First-principles data

* HfTi₃Fe₂ (space group P4/mmm): r2SCAN compression modulus 108 GPa
* Ba₂OTe (space group Cmcm): r²SCAN+rVV10 valence-band separation Ev1 − Ev2 0.37 eV